Q: What does r2SCAN+rVV10 give for tetragonal Pb(AsF$_6$)$_2$ (space group P$\bar{4}$m2, tetragonal)?
A: The E$_{exfol}$ is 9.0 meV Å⁻², the exfoliation energy is 18 meV/atom and the monolayer E$_{vac}$ − E$_{VBM}$ is 10.57 eV.

Task: estimate the r2SCAN+rVV10 result for SnO (space group Pmn21).
Answer: E$_{exfol}$ 22.3 meV Å⁻², exfoliation energy 74 meV/atom and monolayer E$_{vac}$ − E$_{VBM}$ 5.72 eV

Q: What does r2SCAN+rVV10 give for trigonal Sr$_5$Bi$_2$Te$_2$S$_6$ (space group P$\bar{3}$m1, trigonal)?
A: The E$_{exfol}$ is 18.0 meV Å⁻², the monolayer ionization potential is 5.906 eV, the isolated-layer net areal moment density m/A is 0 μB per nm², the calculated monolayer E$_g$,dir − E$_g$ is 0.24 eV and the calculated ΔE$_g$ (free-standing 1L − bulk) is 0.50 eV.

Q: What does r2SCAN+rVV10 give for Ni2PtTe6 (space group C2/m)?
A: The E$_{exfol}$ is 33.9 meV Å⁻², the exfoliation energy is 150 meV/atom, the monolayer work function is 4.53 eV, the layer thickness z$_{max}$ − z$_{min}$ from atomic coordinates is 2.82 Å and the interlayer distance in the bulk crystal is 5.29 Å.

Task: estimate the r2SCAN+rVV10 result for hexagonal KPb$_2$(CO$_3$)$_2$F (space group P6$_3$/mmc, hexagonal).
Answer: E$_{exfol}$ 40.4 meV Å⁻², exfoliation energy 81 meV/atom, monolayer E$_{vac}$ − E$_{VBM}$ 5.47 eV and monolayer electron affinity 1.76 eV

Q: What does r2SCAN+rVV10 give for triclinic Ge$_2$Te$_3$ (space group P1, triclinic)?
A: The E$_{exfol}$ is 16.5 meV Å⁻².

Task: estimate the r2SCAN+rVV10 result for monoclinic C$_3$H$_5$LiO$_4$ (space group P2$_1$/c, monoclinic).
Answer: E$_{exfol}$ 27.2 meV Å⁻², exfoliation energy 52 meV/atom, exfoliation energy without layer relaxation 66.0 meV Å⁻² and monolayer E$_{vac}$ − E$_{VBM}$ 6.51 eV

Q: What does r2SCAN+rVV10 give for monoclinic CaPbBr$_4$ (space group C2/m, monoclinic)?
A: The E$_{exfol}$ is 10.2 meV Å⁻², the exfoliation energy is 55 meV/atom and the exfoliation energy relative to a lower-energy bulk stacking is 10.6 meV Å⁻².

Task: estimate the r2SCAN+rVV10 result for hexagonal bismuth selenobromide (space group P6$_3$mc, hexagonal).
Answer: E$_{exfol}$ 14.6 meV Å⁻², exfoliation energy 72 meV/atom and work function difference ΔΦ between the two faces of the monolayer 0.35 eV

Task: estimate the r2SCAN+rVV10 result for monoclinic calcium amidoborane (space group C2, monoclinic).
Answer: E$_{exfol}$ 17.5 meV Å⁻², exfoliation energy 22 meV/atom, monolayer E$_{vac}$ − E$_{VBM}$ 5.54 eV and monolayer electron affinity 1.08 eV

Task: estimate the r2SCAN+rVV10 result for monoclinic BiAlS (space group C2/m, monoclinic).
Answer: E$_{exfol}$ 17.0 meV Å⁻², exfoliation energy 81 meV/atom, exfoliation energy relative to a lower-energy bulk stacking 17.5 meV Å⁻², single-layer electronic density of states at the Fermi energy 0.07 per eV per atom and monolayer work function 4.64 eV